| Compound | Symmetry | Functional | Result |
|---|---|---|---|
| Al3Fe4Nb | P4/mmm, no. 123 | r2SCAN | energy above the convex hull 97 meV per atom; cohesive energy of the solid 4.67 eV/atom; DOS(E_F) 0.63 per eV per atom; unrenormalised electronic heat capacity coefficient 11.84 mJ/(mol K²); volumetric mass density 6.36 g/cm³ |
| Pd14PtCu | Amm2 | r2SCAN | energy above the convex hull 20 meV per atom; cohesive energy of the solid 4.19 eV/atom; DOS(E_F) 1.19 per eV per atom; unrenormalised electronic heat capacity coefficient 45.0 mJ/(mol K²); volumetric mass density 12.25 g/cm³; formation energy per atom including spin-orbit coupling -0.007 eV/atom |
| Pd6Cu2In | C2/m | r2SCAN | energy above the convex hull 43 meV per atom; cohesive energy of the solid 4.11 eV/atom; DOS(E_F) 0.56 per eV per atom; unrenormalised electronic heat capacity coefficient 11.97 mJ/(mol K²); volumetric mass density 11.04 g/cm³ |
| AuBa5O | C2/c, no. 15 | r2SCAN | energy above the convex hull 36 meV per atom; cohesive energy of the solid 3.36 eV/atom; DOS(E_F) 0.70 per eV per atom; unrenormalised electronic heat capacity coefficient 11.62 mJ/(mol K²); volumetric mass density 4.07 g/cm³; formation energy per atom including spin-orbit coupling -1.009 eV/atom |